Computed values

Within DFT (PBEsol), Hf₂Ti₃CN₄(110) surface (space group I4mm) (6.5-Å-thick slab) is found to have a γ_surf of 1.55 J m⁻².
Sm₂MoMn₂FeGe₄(103) surface (space group P4̄m2) was studied in DFT (r2SCAN), where its γ_surf equals 1.20 J m⁻².
Within DFT (r2SCAN), the (013) surface of Mg3Pt5B (space group Pmc21) is found to have a γ_surf of 1.64 J m⁻².
α-cobalt sulfate(001) surface (terminated by half a plane of Co over O) was studied in r2SCAN+U, where its γ_surf equals 0.79 J m⁻².
Hg₃Se₂F₂(110) surface (space group I2₁3) was studied in r2SCAN+rVV10, where its γ_surf equals 0.40 J m⁻².
Hf₂CrN₃(001) surface (space group Immm) (13.8-Å-thick slab) was studied in DFT (r2SCAN), where its γ_surf equals 2.75 J m⁻².
ZrAuGa(202̄3) surface (space group P6̄m2) was studied in DFT (PBEsol), where its γ_surf equals 1.80 J m⁻².
Within r2SCAN+rVV10, the (120) surface of HgCdTe2 (space group Pna21) is found to have a γ_surf of 0.27 J m⁻².